Computed values

- PtSbSe (P213): DFT-PBEsol unit-cell volume (12 atoms) 253.9 Å³, volume per atom 21.16 Å³
- Ba3Mg4 (I4/mmm, #139): DFT-r2SCAN unit-cell volume (Z = 2) 550.1 Å³
- zirconium dibromide (ZrBr2) (C2/m, #12): r2SCAN+rVV10 unit-cell volume 311.3 Å³, number of formula units Z 4
- Ca2ZnO3 (P-3m1): DFT (LDA) unit-cell volume 70.02 Å³, number of atoms in the cell 6
- ordered ScAl0.5Ga0.5O3 (R3, #146): SevenNet-0 (machine-learned potential) unit-cell volume (hexagonal axes) 319.1 Å³, number of atoms in the cell 30
- TlPd2Se3 (P-3m1): r2SCAN+rVV10 unit-cell volume (12 atoms) 271.6 Å³
- PbCd4Te2Se3 (Cm, #8): DFT-PBEsol unit-cell volume (20 atoms) 632.5 Å³
- Zn2AlPN4 (I-4): DFT-r2SCAN unit-cell volume 165.8 Å³, number of formula units Z 2
- thorium monocarbide (ThC) (Cmcm, #63): DFT-r2SCAN unit-cell volume (Z = 12) 465.6 Å³
- InGa2As3 (P3m1): PET-OMAD-S (machine-learned potential) unit-cell volume (6 atoms) 147.4 Å³
- GaSnSe3 (P-31m, #162): DFT (LDA) unit-cell volume 248.9 Å³, number of formula units Z 2
- La2Pb5Sn3 (Cmmm, #65): DFT-r2SCAN unit-cell volume 606.2 Å³, number of formula units Z 2
- MgNiGe (Pnma, #62): DFT-r2SCAN unit-cell volume (12 atoms) 179.4 Å³
- Li2AgAl (F-43m, #216): rev-vdW-DF2 unit-cell volume 250.5 Å³, number of formula units Z 4
- ordered Sr0.5Ca0.5Pb2SnTe4 (I4/mmm, #139): DFT-PBEsol unit-cell volume 1058 Å³, number of atoms in the cell 32
- C10H8N2S (P-1, #2): rVV10 unit-cell volume (42 atoms) 424.0 Å³
- Mo6GaGe (Pm-3, #200): DFT-r2SCAN unit-cell volume 120.3 Å³, number of formula units Z 1
- SnAs2 (Pbam): r2SCAN+rVV10 unit-cell volume (Z = 8) 650.4 Å³
- Na2AlBS4 (I-4, #82): r2SCAN+rVV10 unit-cell volume (Z = 2) 307.5 Å³
- tetragonal perovskite barium titanate: WC unit-cell volume 63.66 Å³, number of formula units Z 1
- ThRh2In (P63/mmc, #194): DFT-r2SCAN unit-cell volume 162.6 Å³, number of atoms in the cell 8
- Pd3As (Pnma): DFT-HSE06 unit-cell volume 249.1 Å³, number of formula units Z 4, volume per atom 15.57 Å³
- Zr2CrAg (P4/nmm, #129): DFT-r2SCAN unit-cell volume 153.0 Å³, number of atoms in the cell 8
- ZrCo2P2 (P-3m1, #164): AM05 unit-cell volume (5 atoms) 68.09 Å³